cubic Sc$_3$In by DFT-PBEsol → resistivity ρ at 300 K 41 μΩ cm
BaPtAl$_6$ in P4/mmm, tetragonal by DFT-r2SCAN → resistivity ρ at 300 K 14 μΩ cm
PdAsS in P2$_1$3, cubic by DFT-r2SCAN → resistivity ρ at 300 K 54 μΩ cm
WTa2VC3 in R3m by DFT-r2SCAN → resistivity ρ at 300 K 61 μΩ cm